Calculated properties

crystal  symmetry  system  method  result  measured
Fm-3m NiSi2(111) on R-3m Sb2Te2Se(0001)  -  -  r2SCAN+rVV10  shortest interatomic distance across the interface 2.83 Å; interface dipole (ID) 0.18 eV  -
B11 TiAg  P4/nmm  (101) surface, ending in Ti over Ag  DFT (r2SCAN)  E_vac − E_F 3.5 eV  -
Sr2FeNbO6  P4/mmm  -  r2SCAN + SOC  magnetocrystalline anisotropy coefficient -0.31 MJ/m³; magneto-crystalline anisotropy energy E_MCA -0.24 meV per magnetic atom  -
beta′-CuZn  -  -  DFT (r2SCAN)  G 40.1 GPa; Young's modulus E 110 GPa; ν 0.37; density 8.61 g/cc; B 136 GPa; universal anisotropy index A^U 12  shear modulus = 36.9 GPa (298 K, Hill average of single-crystal elastic constants, ultrasonic), Poisson's ratio = 0.356 (298 K, adiabatic, Hill average of single-crystal elastic constants, ultrasonic), density = 8.32 g/cm³ (zhanghengite, calculated from X-ray cell), bulk modulus = 116.2 GPa (298 K, adiabatic); CuZn (bcc): Young's modulus = 98.067 GPa (polycrystal)